Bi1 Mg1 O3 (space group R3, No. 146) | r²SCAN | cell volume (hexagonal axes, Z = 6): 378.0 Å³
B2 Ni7 Sc3 (space group P6₃/mmc, No. 194) | r²SCAN | volume of the conventional unit cell: 285.8 Å³ | number of formula units Z: 2
ErNiAl4 (space group Cmcm) | r²SCAN | cell volume V: 401.8 Å³ | number of atoms in the cell: 24
Co3Ni (space group P63/mmc) | r²SCAN | unit cell volume (Z = 2): 84.80 Å³ | volume per atom: 10.60 Å³
Be1 Cd1 Hg1 S3 (space group Imm2, No. 44) | r²SCAN | unit cell volume: 256.6 Å³ | number of atoms in the cell: 12
Zr2AlSi2 (space group C2/c) | r²SCAN | unit cell volume (20 atoms): 340.1 Å³
B1 C3 Ca4 Ru4 (space group I4mm, No. 107) | PET-MAD-S 1.6 (machine-learned potential) | volume of the unit cell: 464.2 Å³ | number of formula units Z: 2 | volume per atom: 19.34 Å³
LaRu2P (space group Cmcm) | r²SCAN | volume of the unit cell (Z = 4): 292.0 Å³